DFT results

## Mg2AsH (R-3m)
HSE06+BSE results
RI at 589 nm (incl. excitons): 2.888

## rock-salt calcium oxide (Fm-3m), -2% biaxial strain in the (111) plane
HSE06+BSE results
RI at 589 nm (incl. excitons): 2.060
experimental value: unstrained CaO (lime, Fm-3m): refractive index = 1.838 (at 589 nm)